First-principles data

[r2SCAN+rVV10] Ca3HfP2Se2 (space group R-3m): total spin moment = 0.00 μB per formula unit
[r2SCAN+U] Be3MnO4 (space group No. 4): magnetic moment = 0.00 μB per formula unit
[r2SCAN+rVV10] La3GaSe2 (space group No. 71): magnetic moment = 0.00 μB/formula unit
[r²SCAN] Rb2SiTe2S (space group No. 12): total magnetic moment per formula unit = 0.00 μB